First-principles data

Task: estimate the HSE06 hybrid DFT result for Cd2 Hg1 Te3 (Pmn21, no. 31).
Answer: ΔH_f -0.49 eV per atom

Task: estimate the r2SCAN meta-GGA result for Ag2 Ga1 In8 (C2/m, no. 12).
Answer: C11 51.5 GPa, C12 40.1 GPa, C13 47.4 GPa, C22 56.1 GPa, C23 35.8 GPa and C33 61.8 GPa